With HSE06 hybrid DFT, we obtain for orthorhombic Hg2SnSe4 [Pmn21] a cell volume V (Z = 2) of 420.0 Å³.
With OFR2, we obtain for rock-salt CeN a cell volume V (8 atoms) of 127.0 Å³.
With GGA-PBEsol, we obtain for monoclinic Sc6Zr3SO2 [C2/m] a cell volume V (24 atoms) of 440.5 Å³ and a volume per atom of 18.35 Å³.
With HSE06 hybrid DFT, we obtain for tetragonal Na2HgO2 [I4/mmm] a cell volume V (Z = 2) of 156.3 Å³.
Calculations on monoclinic TlHgPS4 [P21/m] with r²SCAN+rVV10 yield a cell volume V (Z = 2) of 339.5 Å³ and a volume per atom of 24.25 Å³.
With r2SCAN meta-GGA, we obtain for monoclinic HfMoO4 [C2/m] a cell volume V (Z = 4) of 274.3 Å³ and a volume per atom of 11.43 Å³.
Calculations on orthorhombic CoPd5 [Amm2] with r2SCAN meta-GGA yield a cell volume V of 174.5 Å³, a number of formula units Z of 2 and a volume per atom of 14.54 Å³.
With HSE06 hybrid DFT, we obtain for tetragonal Na2CsNbO4 [I-42m] a cell volume V (Z = 2) of 290.9 Å³.
With optB86b-vdW, we obtain for trigonal CuAsS [P-3m1] a cell volume V (Z = 2) of 117.0 Å³.
Calculations on tetragonal Cu2PbSnTe4 [I-4] with SevenNet-0 (machine-learned potential) yield a cell volume V (Z = 2) of 535.9 Å³ and a volume per atom of 33.49 Å³.
With r²SCAN+D3(BJ), we obtain for trigonal NbSn2S5Se [P3m1] a cell volume V (9 atoms) of 199.9 Å³.
With GGA-PBEsol, we obtain for hexagonal CdIn2GeO6 [P-6m2] a cell volume V (Z = 1) of 130.9 Å³ and a volume per atom of 13.09 Å³.
With r2SCAN meta-GGA, we obtain for hexagonal RbCu4SeS3 [P-6m2] a cell volume V (Z = 2) of 348.1 Å³.
Calculations on tetragonal Nb3Mn [P4/nmm] with HSE12 (remark: not the ground state; doubtful) yield a cell volume V (Z = 2) of 142.4 Å³ and a volume per atom of 17.80 Å³.
Calculations on CoNiAs2 [P-3m1] with GGA-PBE yield a cell volume V of 56.54 Å³ and a number of atoms in the cell of 4.
With r2SCAN meta-GGA, we obtain for tetragonal SrRuSb2 [P4/nmm] a cell volume V of 213.5 Å³ and a number of formula units Z of 2.
Calculations on tetragonal Sc4Pb2O [I4/mmm] with r2SCAN meta-GGA yield a cell volume V of 290.5 Å³, a number of formula units Z of 2 and a volume per atom of 20.75 Å³.
With GGA-PBEsol, we obtain for orthorhombic RuPt3 [Pmmm] a cell volume V (Z = 1) of 58.27 Å³.
With r2SCAN meta-GGA, we obtain for Li3Ba2F7 [P-421m] a cell volume V (Z = 2) of 362.9 Å³.
With GGA-PBE, we obtain for hcp Al a cell volume V of 33.13 Å³ and a number of atoms in the cell of 2.
With r2SCAN meta-GGA, we obtain for monoclinic La2As3S [P21/m] a cell volume V (Z = 2) of 298.8 Å³.
Calculations on cubic CaSnO3 with DFT-LDA yield a cell volume V of 63.22 Å³ and a number of formula units Z of 1.
With MACE-MPA-0 (machine-learned potential), we obtain for trigonal CuAlO2 [P3m1] a cell volume V (Z = 1) of 46.74 Å³ and a volume per atom of 11.69 Å³.
Calculations on monoclinic ZrO2 with GGA-PBEsol yield a cell volume V of 139.5 Å³ and a number of atoms in the cell of 12.